Within r2SCAN, Li₉Al₄Sn₅ in P-3m1, trigonal is found to have a volume per atom of 19 A^3/atom. Within r2SCAN, Ba₅Ag₄Zn in P4/mmm, tetragonal is found to have a bulk elastic modulus of 25 GPa. Pt12AuIn3 in P4/mmm was studied in r2SCAN, where its volume per atom equals 16 A^3/atom. Within r2SCAN, 237Np Mössbauer spectroscopy of Pa₂NpO₇ in R-3m, rhombohedral is found to have a Np IS vs. NpAl₂ of -4 mm/s. Within r2SCAN, La4NiAu in P21/m is found to have a 44 component of the elastic stiffness tensor in Voigt notation of 16.6 GPa, a 55 component of the elastic stiffness tensor in Voigt notation of 18.7 GPa, a 66 component of the elastic stiffness tensor in Voigt notation of 12.6 GPa, a 15 component of the elastic stiffness tensor in Voigt notation of -9.9 GPa, a 25 component of the elastic stiffness tensor in Voigt notation of -1.4 GPa and a 35 component of the elastic stiffness tensor in Voigt notation of -2.6 GPa. Within r2SCAN, Sm₄IrTl in F-43m, cubic is found to have a line resistivity at 8 nm linewidth and 300 K (square cross-section, r2SCAN) of 270.9 μΩ cm. Cu₁₂Mo₃O₁₆(SO₄)₅ in Pm, monoclinic was studied in r2SCAN+U, where its electron occupation of the 2p subshell per oxygen atom equals 4.9 and its normalized first moment of the occupied O 2p projected density of states about the VBM equals -3.12 eV. Within r2SCAN, Dy₂Al₃Ge₄ in Cmce, orthorhombic is found to have a ΔH_f of -0.5 eV atom⁻¹. CdMg₄SSe₄ in Imm2, orthorhombic was studied in r2SCAN, where its volume per atom equals 26 A^3/atom. Within PBEsol, PoGa₂S₄ in I4/m, tetragonal (+3.6% biaxial strain in the (001) plane, other dimensions held) is found to have an ε(0) of 13. AgPd₂Te₃ in P-3m1, trigonal was studied in r2SCAN, where its electron occupation of the 4d subshell per silver atom equals 9.9, its band center ε_4d − E_F of occupied Ag states equals -3.84 eV, its electron occupation of the 4d subshell per palladium atom equals 9.2, its band center ε_4d − E_F of occupied Pd states equals -3.06 eV, its electron occupation of the 5s subshell per tellurium atom equals 1.8 and its band center ε_5s − E_F of occupied Te states equals -11.27 eV. Sc₄CoAg₃ in P4/mmm, tetragonal was studied in r2SCAN, where its net magnetization equals 0.1 Bohr magnetons per atom. Zr2FeNi3 in R-3m was studied in r2SCAN (remark: metallic, and in good metals electrons carry most of the heat), where its ratio of bulk to shear moduli (K/G) equals 2.05, its v_l equals 5.69 km/s, its S-wave velocity V_S equals 3.09 km/s, its v_m equals 3.45 km/s, its Debye temperature equals 424 K and its theoretical minimum κ_L equals 1.1 W/m-K. Within PET-OMat-S (machine-learned potential), In₂S in Cmcm, orthorhombic (-3% biaxial strain in the (001) plane) is found to have a softest optical mode frequency at q = 0 (negative if unstable) of -26.79 cm-1. Within r2SCAN, Ta₃V₃C in Fd-3m, cubic is found to have an EFG V_zz (Ta) of -17.7 ×10²¹ V/m², an EFG asymmetry (Ta) of 0.26, a magnitude of the Ta quadrupole coupling constant of 1360 MHz, a highest ν_NQR(Ta) of 289 MHz and an EFG V_zz (C) of 0.01 ×10²¹ V/m². CsHgHfTe₃ in P-1, triclinic was studied in r2SCAN+rVV10, where its EFG V_zz (Cs) equals 7.95 ×10²¹ V/m², its EFG asymmetry (Cs) equals 0.25, its magnitude of the Cs quadrupole coupling constant equals 0.659 MHz, its highest ν_NQR(Cs) equals 0.140 MHz and its EFG V_zz (Hf) equals -10.5 ×10²¹ V/m².